First-principles data

At the MACE-MPA-0 (machine-learned potential) level, NiPdTi2 (space group Pm) shows a unit cell volume (Z = 1) of 58.99 Å³.
According to r2SCAN, rubidium metatitanate (space group Cmcm) has a unit cell volume of 502.8 Å³ and a number of atoms in the cell of 24.
According to HSE06+D3(BJ), PtTiS<sub>2</sub>Se<sub>2</sub> (space group P-3m1) has a unit cell volume of 113.5 Å³ and a number of formula units Z of 1.
According to HSE06, BaSeI (space group Immm) has a unit cell volume of 500.5 Å³, a number of formula units Z of 4 and a volume per atom of 41.71 Å³.